Computed values

Calculations on Si6Ge5C [P31m] with r²SCAN yield a volume of the conventional unit cell (Z = 1) of 227.7 Å³ and a volume per atom of 18.97 Å³.
With PET-OMat-S (machine-learned potential), we obtain for MgCd3Se4 [C2/m] a conventional cell volume of 369.4 Å³, a number of formula units Z of 2 and a volume per atom of 23.09 Å³.
With GGA-PBEsol, we obtain for Rh2NaGe [Fm-3m, #225] a unit cell volume (Z = 4) of 221.9 Å³.
Calculations on In [Im-3m] with LDA yield a conventional cell volume of 49.36 Å³, a number of atoms in the cell of 2 and a volume per atom of 24.68 Å³.
Calculations on K3H2F [I4/mmm, #139] with PET-MAD-S 1.6 (machine-learned potential) yield a conventional cell volume (Z = 2) of 249.1 Å³ and a volume per atom of 20.76 Å³.
Calculations on aluminium (Al) [I41/amd, #141] with GGA-PBEsol yield a unit cell volume of 75.00 Å³ and a number of atoms in the cell of 4.
With r²SCAN, we obtain for Ta2TbSmNd4N8 [C2/m, #12] a cell volume V of 462.1 Å³ and a number of formula units Z of 2.
Calculations on MgPd5Al4 [P4/mmm] with GGA-PBEsol yield a conventional cell volume (Z = 1) of 144.4 Å³.
Calculations on Ru6Al5Ge [Cmmm] with GGA-PBEsol yield a conventional cell volume (Z = 2) of 317.6 Å³.
With r²SCAN+U, we obtain for Rh2Fe3CoO9 [P63/mcm, #193] a unit cell volume (30 atoms) of 322.2 Å³.
With r²SCAN, we obtain for SnCuRhNi [F-43m, #216] a unit cell volume (16 atoms) of 222.1 Å³.
With PET-OMAD-S (machine-learned potential), we obtain for Ga5AlSb6 [P3m1] a unit-cell volume (Z = 1) of 343.2 Å³.
With r²SCAN, we obtain for Co3Ti4Zr2C3 [C2/c, #15] a unit-cell volume (Z = 4) of 628.8 Å³.
With r²SCAN, we obtain for Ga2Al3P5 [R3m] a volume of the conventional unit cell (hexagonal axes) of 611.6 Å³, a number of formula units Z of 3 and a volume per atom of 20.39 Å³.
With r²SCAN, we obtain for CrIn2S4 [I41/amd, #141] a volume of the conventional unit cell of 606.8 Å³ and a number of formula units Z of 4.
With r²SCAN, we obtain for PuNi3-type Fe3Th a cell volume V (hexagonal axes, 36 atoms) of 589.3 Å³.
Calculations on costibite (cobalt sulfoantimonide) with PET-OMat-S (machine-learned potential) yield a cell volume of 103.2 Å³ and a number of atoms in the cell of 6.
With optB88-vdW, we obtain for Ti2Se [P63/mmc] a unit cell volume (6 atoms) of 107.1 Å³ and a volume per atom of 17.85 Å³.
With BEEF-vdW, we obtain for TiCaK2S4 [P2/m, #10] a cell volume (8 atoms) of 194.6 Å³.
With LDA, we obtain for BiTiSn2O6 [Fm-3m, #225] a unit-cell volume of 542.1 Å³ and a number of formula units Z of 4.
With LDA, we obtain for Sc3Ir2Cu [P4/mmm] a conventional cell volume (6 atoms) of 95.88 Å³ and a volume per atom of 15.98 Å³.
With GGA-PBEsol, we obtain for Zn6S5Se [P-4m2, #115] a cell volume V of 236.5 Å³, a number of atoms in the cell of 12 and a volume per atom of 19.71 Å³.
Calculations on Ca4Cu2PbBi [R-3m] with PET-OMAD-S (machine-learned potential) yield a cell volume V (hexagonal axes, Z = 3) of 608.1 Å³ and a volume per atom of 25.34 Å³.
With r²SCAN, we obtain for Zn3Ag2Ca2 [C2/m, #12] a conventional cell volume of 288.0 Å³ and a number of formula units Z of 2.